First-principles data

Rh<sub>2</sub>Mg<sub>5</sub>Ca (Immm) | r²SCAN | energy above the convex hull: 58 meV/atom | crystal binding energy relative to isolated atoms: 3.00 eV atom⁻¹ | total DOS at the Fermi energy: 0.41 per eV per atom | Sommerfeld constant without mass enhancement: 7.68 mJ/(mol K²) | density ρ: 3.60 g cm⁻³
SrGa2Ge2 (P-3m1) | r²SCAN | energy above the convex hull: 36 meV/atom | crystal binding energy relative to isolated atoms: 3.44 eV atom⁻¹ | total DOS at the Fermi energy: 0.14 per eV per atom | Sommerfeld constant without mass enhancement: 1.70 mJ/(mol K²) | density ρ: 5.33 g cm⁻³
RuMnO<sub>4</sub> (I4<sub>1</sub>md) | r²SCAN | energy above the convex hull: 4 meV/atom | crystal binding energy relative to isolated atoms: 5.08 eV atom⁻¹ | total DOS at the Fermi energy: 0.15 per eV per atom | Sommerfeld constant without mass enhancement: 2.10 mJ/(mol K²) | density ρ: 6.16 g cm⁻³
Cu2BeGeSe4 (I-4) | r2SCAN, harmonic | high-to-low edge ratio of the lowest-lying vibrational band gap at the r2SCAN level (1 if no gap opens): 1.22 | r2SCAN ZPE: 35.8 meV/atom | DFT (r2SCAN) vibrational entropy at T = 298 K: 261.6 J/(mol K)
AlFeSi (I4mm), temperature: 300 | self-consistent phonons (a learned potential corrected by r2SCAN, on DFT's structure as the potential relaxed it when warm) | SCPH vibrational entropy S<sub>vib</sub> at 300 K (r2SCAN-corrected potential): 62.1 J/(mol K) | dynamical stabilization temperature (SCPH, r2SCAN-corrected potential): 0.0 K | anharmonicity score at 300 K for classical nuclei from SCPH with an r²SCAN-corrected ML potential: 0.17
Ca3Ru2Ge4 (C2/m) | r²SCAN | energy above the convex hull: 49 meV/atom | crystal binding energy relative to isolated atoms: 4.42 eV atom⁻¹ | total DOS at the Fermi energy: 0.43 per eV per atom | Sommerfeld constant without mass enhancement: 9.09 mJ/(mol K²) | density ρ: 5.46 g cm⁻³
Mn<sub>4</sub>LaSi<sub>2</sub> (Cmmm) | r²SCAN | energy above the convex hull: 41 meV/atom | crystal binding energy relative to isolated atoms: 4.15 eV atom⁻¹ | total DOS at the Fermi energy: 0.53 per eV per atom | Sommerfeld constant without mass enhancement: 8.68 mJ/(mol K²) | density ρ: 5.54 g cm⁻³
In<sub>3</sub>Cu<sub>4</sub>Ca<sub>2</sub> (Cmce) | r²SCAN | energy above the convex hull: 115 meV/atom | crystal binding energy relative to isolated atoms: 3.21 eV atom⁻¹ | total DOS at the Fermi energy: 0.40 per eV per atom | Sommerfeld constant without mass enhancement: 8.37 mJ/(mol K²) | density ρ: 6.37 g cm⁻³
Th2S3 (Pnma) | r²SCAN | energy above the convex hull: 0.0 meV/atom | crystal binding energy relative to isolated atoms: 6.38 eV atom⁻¹ | total DOS at the Fermi energy: 0.43 per eV per atom | Sommerfeld constant without mass enhancement: 5.10 mJ/(mol K²) | density ρ: 7.92 g cm⁻³ | DFT+SOC formation energy: -2.222 eV atom⁻¹; vs observed: density 7.87 g/cm³ (Sb2S3 type, theoretical density from lattice parameters, X-ray diffraction), formation enthalpy -258.6 kcal/mol (298 K, solution calorimetry)
Bi<sub>7</sub>In<sub>8</sub>Sb (F-43m) | r2SCAN+rVV10, harmonic, at constant volume | constant-volume heat capacity at 298 K (r2SCAN, harmonic approximation): 390 J/(mol K)
LaRu2GaC (Cmcm) | r²SCAN | energy above the convex hull: 0.0 meV/atom | crystal binding energy relative to isolated atoms: 5.82 eV atom⁻¹ | total DOS at the Fermi energy: 0.85 per eV per atom | Sommerfeld constant without mass enhancement: 10.05 mJ/(mol K²) | density ρ: 8.39 g cm⁻³
Ni<sub>21</sub>Sc<sub>2</sub>B<sub>6</sub> (Fm-3m) | r²SCAN | energy above the convex hull: 0.0 meV/atom | crystal binding energy relative to isolated atoms: 5.29 eV atom⁻¹ | total DOS at the Fermi energy: 0.51 per eV per atom | Sommerfeld constant without mass enhancement: 35.1 mJ/(mol K²) | density ρ: 8.04 g cm⁻³
GaMg<sub>6</sub>Na<sub>3</sub>P<sub>6</sub>O<sub>24</sub> (R-3c), element: Mg | a learned potential, harmonic, on a structure that the potential relaxed and DFT didn't | upper edge divided by lower edge of the lowest-frequency gap in the phonon spectrum computed with a machine-learning force field (1 without a gap): 1.02 | zero-point energy from a machine-learned potential: 90.8 meV/atom | vibrational entropy at 298 K from a machine-learning potential: 592 J/(mol K) | Mg phonon band center (MLIP): 288 cm-1 | √⟨u²⟩ per Cartesian direction for Mg at T = 298 K (machine-learned force field): 0.100 Å
Ir5Zn2SiB2 (P4/mbm) | r²SCAN | energy above the convex hull: 18 meV/atom | crystal binding energy relative to isolated atoms: 5.96 eV atom⁻¹ | total DOS at the Fermi energy: 0.12 per eV per atom | Sommerfeld constant without mass enhancement: 2.7 mJ/(mol K²) | density ρ: 15.3 g cm⁻³ | DFT+SOC formation energy: -0.371 eV atom⁻¹
AuV (Cmmm) | PBEsol+DMFT | γ: 11.616 mJ/(mol K²)
CoMo<sub>5</sub>Ti<sub>2</sub> (Pmmm) | PBEsol+DMFT | γ: 18.872 mJ/(mol K²)
TiW2 (I4/mmm) | PBEsol+DMFT | γ: 7.635 mJ/(mol K²)
TiTa<sub>2</sub>Sr<sub>3</sub>O<sub>9</sub> (P-3m1), under uniaxial strain of -1.6% in the [11-20] direction | PBEsol+DMFT | γ: 12.06 mJ/(mol K²)
Hf2FeAl (P4/mmm) | r²SCAN | energy above the convex hull: 88 meV/atom | crystal binding energy relative to isolated atoms: 5.51 eV atom⁻¹ | total DOS at the Fermi energy: 0.49 per eV per atom | Sommerfeld constant without mass enhancement: 4.60 mJ/(mol K²) | density ρ: 10.53 g cm⁻³ | DFT+SOC formation energy: -0.274 eV atom⁻¹
Nb<sub>2</sub>CSe<sub>2</sub> (R-3m), -2% biaxial strain parallel to (0001) | PBEsol+DMFT | γ: 2.655 mJ/(mol K²)
Be<sub>2</sub>Si<sub>2</sub>AsP<sub>3</sub> (C2) | r²SCAN | S<sub>vib</sub>(50 K): 5.6 J/(mol K) | S<sub>vib</sub>(100 K): 28.8 J/(mol K) | S<sub>vib</sub>(200 K): 87.2 J/(mol K) | S<sub>vib</sub>(298 K): 141.6 J/(mol K) | S<sub>vib</sub>(600 K): 261.6 J/(mol K) | S<sub>vib</sub>(1000 K): 359.2 J/(mol K)
Ag<sub>2</sub>RhMg<sub>3</sub>, thin (101)-oriented layer, approximately 9 Å thick, indexed in the ordered unit cell, with Zn on the outermost Ag sites | PBEsol+DMFT | γ: 5.310 mJ/(mol K²)
a-In<sub>2</sub>O<sub>3</sub>-Ga<sub>2</sub>O<sub>3</sub> (molar ratio 74:26) | r2SCAN+rVV10 (remark: a learned potential made the glass) | vibrational entropy S<sub>vib</sub> at 300 K: 2.62 k_B per atom | zero-point energy (ZPE): 62.5 meV/atom
Nd<sub>4</sub>N<sub>2</sub>Se<sub>3</sub> (C2/c) | r²SCAN | Cv (T = 50 K): 75.6 J/(mol K) | Cv (T = 100 K): 138.6 J/(mol K) | Cv (T = 200 K): 184.5 J/(mol K) | Cv (T = 298 K): 202.5 J/(mol K) | Cv (T = 600 K): 217.8 J/(mol K) | Cv (T = 1000 K): 222.3 J/(mol K)
Cu<sub>4</sub>CaP<sub>2</sub> (P4<sub>2</sub>/mnm) | r²SCAN | Cv (T = 50 K): 42.0 J/(mol K) | Cv (T = 100 K): 101.5 J/(mol K) | Cv (T = 200 K): 148.4 J/(mol K) | Cv (T = 298 K): 161.7 J/(mol K) | Cv (T = 600 K): 171.5 J/(mol K) | Cv (T = 1000 K): 173.6 J/(mol K)
Ti<sub>2</sub>ScN<sub>2</sub> (Immm) | r²SCAN | Cv (T = 50 K): 5.5 J/(mol K) | Cv (T = 100 K): 30.0 J/(mol K) | Cv (T = 200 K): 72.5 J/(mol K) | Cv (T = 298 K): 95.0 J/(mol K) | Cv (T = 600 K): 116.0 J/(mol K) | Cv (T = 1000 K): 121.5 J/(mol K)
YCoGe2 (Cmcm) | r²SCAN | S<sub>vib</sub>(50 K): 12.4 J/(mol K) | S<sub>vib</sub>(100 K): 44.0 J/(mol K) | S<sub>vib</sub>(200 K): 97.2 J/(mol K) | S<sub>vib</sub>(298 K): 133.2 J/(mol K) | S<sub>vib</sub>(600 K): 200.4 J/(mol K) | S<sub>vib</sub>(1000 K): 251.2 J/(mol K)
MgTeO<sub>4</sub> (Cmmm) | r²SCAN | Cv (T = 50 K): 9.6 J/(mol K) | Cv (T = 100 K): 34.2 J/(mol K) | Cv (T = 200 K): 79.2 J/(mol K) | Cv (T = 298 K): 106.2 J/(mol K) | Cv (T = 600 K): 135.6 J/(mol K) | Cv (T = 1000 K): 144.6 J/(mol K)
calcium stannate (CaSnO3) (Cmcm) | r²SCAN | lowest zone-centre optic mode frequency (negative when imaginary): 90.29 cm-1 | orientation-averaged linear thermal expansion coefficient α<sub>L</sub>(300 K): 8.467 ×10⁻⁶ K⁻¹ | average Grüneisen parameter at 300 K: 1.429 | C<sub>P</sub>(T = 300 K): 98.65 J/(mol K) | third-law entropy at 298.15 K: 93.30 J/(mol K); vs observed: CaSnO3 (Pnma): standard entropy 83.7 J/(mol K) (298 K)
SnPtRh<sub>2</sub> (P4/mmm) | PBEsol+DMFT | γ: 8.148 mJ/(mol K²)
TiSc<sub>2</sub>Ag<sub>2</sub>S<sub>6</sub> (P-31m) | r²SCAN | Cv (T = 50 K): 70 J/(mol K) | Cv (T = 100 K): 151 J/(mol K) | Cv (T = 200 K): 228 J/(mol K) | Cv (T = 298 K): 251 J/(mol K) | Cv (T = 600 K): 268 J/(mol K) | Cv (T = 1000 K): 272 J/(mol K)
Pt<sub>2</sub>Mn (I4<sub>1</sub>/amd) | r²SCAN | S<sub>vib</sub>(50 K): 11.7 J/(mol K) | S<sub>vib</sub>(100 K): 39.0 J/(mol K) | S<sub>vib</sub>(200 K): 81.6 J/(mol K) | S<sub>vib</sub>(298 K): 109.5 J/(mol K) | S<sub>vib</sub>(600 K): 160.5 J/(mol K) | S<sub>vib</sub>(1000 K): 198.6 J/(mol K)